α-quartz SiO2 in P3221, Ga on Si's site next to interstitial Cu by r2SCAN (remark: the host may rearrange around Ga_Si–Cu_i(-2)) → metastable double acceptor level (-1/-2) above Ev 5.02 eV
C32H28F6N8O4Zn in P-1, chlorine substitutional on fluorine (Cl_F), site 2i at 0.5 1.0 0.66, in equilibrium with the phases into which the crystal would decompose by r2SCAN+rVV10 with HSE06 band edges → defect formation energy ΔHD,q (q = -1, EF = EV) 4.90 eV, defect formation energy ΔHD,q (q = -2, EF = EV) 9.73 eV
Ti3Zn2N in P4_132 by r2SCAN → magnetic moment per atom 0.38 μ_B/atom
Y3HfRu4 in R-3m by r2SCAN → resistivity–mean free path product along the worst axis 10.7 ×10⁻¹⁶ Ω m²
MoCrNiRh in Pmmm by r2SCAN → resistivity–mean free path product along the worst axis 10.6 ×10⁻¹⁶ Ω m², spin polarization of the current -17 %
CaTa4O8 in Cm by r2SCAN → bulk modulus B0 196 GPa
EuHPO4 in P2_1/c by r2SCAN → H–O nearest-neighbor distance 0.98 Å, P–O nearest-neighbor distance 1.52 Å, Eu–O nearest-neighbor distance 2.49 Å
K2NaInF6 in Fm-3m by r2SCAN → E_f -3.00 eV per atom
Ti2Mn2VFeAl2 in P-4m2 by r2SCAN (remark: doubtful) → magnetic moment per atom 1.00 μ_B/atom
L12 Fe3Ga by PBEsol+DMFT → largest persistent d-electron local moment in the paramagnet 1.766 μ_B, largest instantaneous d-electron local moment 2.320 μ_B
C13H17BrN2O in P2_1 by HSE06 → calculated Eg^dir 4.79 eV, bandgap calculated with spin–orbit coupling (SOC) 4.74 eV
Sr2Pb in Pnma by r2SCAN → high-frequency dielectric constant ε∞ 15.4, phonon contribution to the static permittivity 9.84, refraction index 3.93, refractive index anisotropy (Δn) 0.303, optical reflectivity at photon energies below Eg 0.353, electronic dipole polarizability 23.2 Å³ per formula unit
Na3Be2F8 in R-3m by HSE06 → maximum absolute local magnetic moment on F (atomic-sphere integration) 0.12 μ_B
BaNiB2O5 in P1 by r2SCAN+U → E_f -2.54 eV per atom
amorphous SnO2, holes trapped by the film itself by HSE06 (remark: this method missed its lab check; a learned potential made the glass; often inside a band) → std. dev. over sites, vertical level vs. VBM, +1 → 0 0.37 eV
Pt7Sb in Fm-3m by r2SCAN → DOS near EF (about ±0.2 eV) 1.051 states/eV per atom
TiAgAl2(100) slab in I-4m2, 3.9 Å film by r2SCAN+SOC → electron work function 3.88 eV
CO2 in C2 by r2SCAN → lowest Γ-point phonon frequency excluding acoustic modes (imaginary reported as negative) 150.6 cm-1, ε∞ (isotropic average) 2.690, polarization-averaged long-wavelength refractive index 1.640; vs measured: CO2 (cubic): refractive index = 1.4 (at 589 nm, solid CO2)
ScTaPt6 in P4/mmm by r2SCAN → PDOS(EF) of scandium 3d orbitals per eV per atom of Sc 0.028, PDOS(EF) of tantalum 5d orbitals per eV per atom of Ta 0.34, PDOS(EF) of platinum 5d orbitals per eV per atom of Pt 0.040
SrAlON in Pca2_1 by r2SCAN → largest squared electromechanical coupling factor for thickness-shear vibration 4.3 %, maximum e31,f of a clamped film 0.80 C/m2, maximum thin-film energy harvesting figure of merit 5.1 GPa
CuTiPSe5 in P-1, interstitial selenium (Se_i), in the growth that favours it most by r2SCAN+rVV10 with HSE06 band edges → defect formation energy ΔHD,q (q = +2, EF = EV) 0.72 eV, defect formation energy ΔHD,q (q = +1, EF = EV) 0.98 eV, defect formation energy ΔHD,q (q = 0, EF = EV) 1.35 eV
Ti2Fe2Ir2ZnAl in P-4m2 by r2SCAN → resistivity–mean free path product along the worst axis 73.7 ×10⁻¹⁶ Ω m², spin polarization of the current 61 %
Re4Al3(10-10) slab in R-3 by r2SCAN → surface energy γ 2.00 J/m^2
Ni5AlSb in P4/mmm by r2SCAN → small-sphere absorption in water over the 400–700 nm range 19 μm²/μm³, small-sphere absorption in water over the 700–1350 nm range 2.8 μm²/μm³